Crystal; Space group; Theory; Remark; Result
TiMo; Cmm2; r²SCAN; -; "unit cell volume 193.1 Å³; number of atoms in the cell 12"
Li2HfO3 (lithium hafnate); C2/c; r²SCAN; -; "unit cell volume 238.3 Å³; number of atoms in the cell 24"
Ba2Si3Ge; Imm2; SevenNet-l3i5 (machine-learned potential); -; "unit cell volume 319.0 Å³; number of formula units Z 2"
GaP (gallium phosphide); Pa-3; GGA-PBEsol; -; "unit cell volume 293.6 Å³; number of formula units Z 8; volume per atom 18.35 Å³"
Au2AgIn2Sn; R3m; r²SCAN; -; "unit cell volume (hexagonal axes) 415.2 Å³; number of formula units Z 3"
Cd4TeSe3; P-43m; bond-order (force field); -; "unit cell volume 232.7 Å³; number of formula units Z 1; volume per atom 29.08 Å³"
Ba3(BO3)P; P6_3/mmc; r2SCAN+rVV10; -; unit cell volume (Z = 2) 352.6 Å³
C5H10N10O2; P-1; r2SCAN+D3(BJ); doubtful: the cell isn't fully relaxed; "unit cell volume 546.7 Å³; number of atoms in the cell 54"
PbSb2Nb2O9; I4/mmm; MACE-MPA-0+D3(BJ) (machine-learned potential); -; "unit cell volume 374.5 Å³; number of atoms in the cell 28"
BeH2 (beryllium hydride); P3_121; GGA-PBEsol; -; "unit cell volume 65.63 Å³; number of formula units Z 3"
MoP2 (molybdenum diphosphide); C2/m; MS1; -; unit cell volume (12 atoms) 174.5 Å³
SrCa2As2; P-3m1; GGA-PBEsol; -; "unit cell volume 148.2 Å³; number of atoms in the cell 5; volume per atom 29.63 Å³"
C10H18P2Sn; C2/c; r2SCAN+rVV10; -; "unit cell volume 1213 Å³; number of formula units Z 4; volume per atom 9.780 Å³"
CaMgS2; R-3m; r2SCAN+rVV10; -; "unit cell volume (hexagonal axes, 12 atoms) 240.7 Å³; volume per atom 20.06 Å³"
Na3Mn4N4; P4/mmm; r²SCAN; -; unit cell volume (Z = 1) 153.9 Å³
MgHfTe2; P6_3/mmc; mBEEF; -; unit cell volume (8 atoms) 195.0 Å³
Li2ErTmS4; P2/m; r²SCAN; -; "unit cell volume (Z = 1) 158.4 Å³; volume per atom 19.80 Å³"
Cs2Ga3; I4/mmm; GGA-PBEsol; -; "unit cell volume 613.1 Å³; number of formula units Z 4"
CdCr2O5; P-1; GGA-PBE; -; "unit cell volume 190.9 Å³; number of formula units Z 2"
YHfTaO6; P4_2nm; GGA-PBEsol; -; unit cell volume (18 atoms) 231.0 Å³
KPbBi2; P4/mmm; r2SCAN+rVV10; -; "unit cell volume 125.9 Å³; number of formula units Z 1"
PbZrO3 (lead zirconate); Pnma; MACE-MPA-0+D3(BJ) (machine-learned potential); -; "unit cell volume (20 atoms) 286.9 Å³; volume per atom 14.35 Å³"
Ca2CuTcO6; P21/c; r2SCAN+U; -; unit cell volume (20 atoms) 229.0 Å³
Rb2PbTe2; P2_1/c; r2SCAN+rVV10; -; "unit cell volume 900.8 Å³; number of atoms in the cell 20"